{"compound": "Ru4LaP12", "space_group": "Im-3, #204", "method": "HSE06", "formation energy [eV/atom]": -0.9}
{"compound": "Ni7W", "space_group": "Fm-3m, #225", "method": "PBEsol", "formation energy [eV/atom]": 0.0}
{"compound": "Sn2NiLu2", "space_group": "C2/m, #12", "method": "r2SCAN+rVV10", "formation energy [eV/atom]": -0.7}
{"compound": "NbNi2Pd", "space_group": "Pmmn", "method": "r²SCAN", "formation energy [eV/atom]": -0.3}
{"compound": "Ir7SnCuBi4Te3Se8", "space_group": "R3, #146", "method": "r²SCAN", "formation energy [eV/atom]": -0.3}
{"compound": "Hf5NbC5", "space_group": "C2/m", "method": "r²SCAN", "formation energy [eV/atom]": -0.9}
{"compound": "Cr2Sr3O8", "space_group": "R-3m, #166", "method": "r2SCAN+rVV10", "formation energy [eV/atom]": -2.8}
{"compound": "RhMnLiO4", "space_group": "P4122, #91", "method": "HSE06", "formation energy [eV/atom]": -1.6}
{"compound": "IrO3", "space_group": "R-3c", "method": "vdW-DF2", "remark": "doubtful: it includes the strain energy of another functional's geometry", "formation energy [eV/atom]": -0.8}
{"compound": "Mn5Ca3Cl16", "space_group": "Cm, #8", "method": "r2SCAN+U+rVV10", "formation energy [eV/atom]": -2.0}
{"compound": "Pt5NiBa3", "space_group": "P-3m1, #164", "method": "r²SCAN", "formation energy [eV/atom]": -0.7}
{"compound": "UCrRa2O6", "space_group": "Fm-3m, #225", "method": "r2SCAN+U", "formation energy [eV/atom]": -3.1}
{"compound": "Ga3InSe4", "space_group": "P63mc, #186", "method": "r²SCAN", "formation energy [eV/atom]": -0.7}
{"compound": "PbAu3La4", "space_group": "Pmm2, #25", "method": "HSE06", "formation energy [eV/atom]": -0.8}
{"compound": "Ti5C3O2", "space_group": "C2/m, #12", "method": "r²SCAN", "formation energy [eV/atom]": -1.8}
{"compound": "Fe2Rh3Pt2", "space_group": "Cmmm", "method": "r²SCAN", "formation energy [eV/atom]": -0.1}
{"compound": "wadeite-type SnK2Si3O9", "method": "r²SCAN", "formation energy [eV/atom]": -2.7}
{"compound": "La2CP3", "space_group": "Imm2, #44", "method": "PET-OMAD-S (machine-learned potential)", "formation energy [eV/atom]": -0.7}
{"compound": "YNaO2", "space_group": "C2/m", "method": "SCAN+rVV10", "formation energy [eV/atom]": -3.2}
{"compound": "FrCu2Cl6", "space_group": "C2/m", "method": "r2SCAN+rVV10", "formation energy [eV/atom]": -1.1}
{"compound": "Ni6MnHf", "space_group": "P4/mmm, #123", "method": "r²SCAN", "formation energy [eV/atom]": -0.3}
{"compound": "Al3Sc4", "space_group": "P6/mmm, #191", "method": "r2SCAN+rVV10", "formation energy [eV/atom]": -0.4}
{"compound": "Ni2CoTaSi5", "space_group": "Imm2, #44", "method": "r²SCAN", "formation energy [eV/atom]": -0.4}
{"compound": "HgBeS2", "space_group": "R3m, #160", "method": "PBEsol", "formation energy [eV/atom]": -0.5}